C₃₂H₂₂O₂ in P1̄ by r2SCAN+rVV10 → nearest neighbours (C–H) 1.08 Å, nearest neighbours (C–O) 1.22 Å, nearest neighbours (C–C) 1.35 Å
C₁₂H₁₁BrN₂O₂ in P1̄ by r2SCAN+rVV10 → nearest neighbours (H–N) 1.02 Å, nearest neighbours (C–H) 1.08 Å, nearest neighbours (C–N) 1.16 Å, nearest neighbours (C–O) 1.23 Å, nearest neighbours (C–C) 1.38 Å, nearest neighbours (C–Br) 1.90 Å
MoNi₄Ru in C2/m by DFT-r2SCAN → nearest neighbours (Ni–Ru) 2.51 Å, nearest neighbours (Mo–Ni) 2.52 Å
Bi₃O₂(AsO₄)₂ in P1̄ by DFT-r2SCAN → nearest neighbours (As–O) 1.67 Å, nearest neighbours (Bi–O) 2.16 Å